Simulation summary

Task: estimate the PBEsol result for ordered GaP$_{0.5}$As$_{0.5}$ (P3m1, No. 156) (+3.38% shear strain between [11-20] and [1-100]).
Answer: strain energy E$_{s}$ 3.682 meV atom⁻¹ and shear stress τ 1.634 GPa

Q: What does LDA give for YGaN2 (P-4m2) (+0.5% uniaxial strain along [100])?
A: The strain energy E$_{s}$ is 0.117 meV atom⁻¹ and the uniaxial stress (tension positive) is 0.722 GPa.